Simulation summary

MgAg₆Sn (P4/mmm, No. 123) by DFT-r2SCAN => shear elastic modulus 22.8 GPa, modulus of elasticity 62.9 GPa, Poisson's ratio ν 0.38, density 9.06 g cm⁻³, B 89.0 GPa, universal anisotropic index 4.4
GeF₂ (germanium difluoride) (P2₁2₁2₁, No. 19) by r²SCAN+rVV10 => shear elastic modulus 11.8 GPa, modulus of elasticity 29.4 GPa, Poisson's ratio ν 0.25, density 4.02 g cm⁻³, B 18.2 GPa, universal anisotropic index 1.2; vs experiment: density = 3.64 g/cm³ (orthorhombic, 298 K)
CsRbMo₃Tc₃Sb₃Se₃ (P2₁/m, No. 11) by r²SCAN+rVV10 => shear elastic modulus 17 GPa, modulus of elasticity 44 GPa
Ca₂TiRh₄As₃ (P4̄m2, No. 115) by DFT-r2SCAN => shear elastic modulus 47.5 GPa, modulus of elasticity 127 GPa, Poisson's ratio ν 0.34, density 7.18 g cm⁻³, B 134 GPa, universal anisotropic index 0.29